First-principles data

Ti5NbIn4 (P4/mmm) | r2SCAN with spin–orbit coupling | orbital contribution to the Nb magnetic moment with spins oriented along the c axis -0.003 Bohr magnetons | local orbital moment on Nb for spin quantisation along the a axis -0.002 Bohr magnetons
tetragonal Ru5V4Zr (No. 123) | DFT-r2SCAN | electronic DOS at the Fermi energy 0.87 per eV per atom